Calculated properties

Calculations on YInS₂ (R3m, no. 160) with r2SCAN+rVV10 and r2SCAN yield a highest transverse thin-film piezoelectric coefficient e_31,f of 0.79 C/m² and an energy harvesting figure of merit in the optimum orientation of 1.5 GPa.
Calculations on MnFe2F8 (I-42m) with r2SCAN+U and HSE06 yield a highest transverse thin-film piezoelectric coefficient e_31,f of 3.56 C/m² and an energy harvesting figure of merit in the optimum orientation of 51.0 GPa.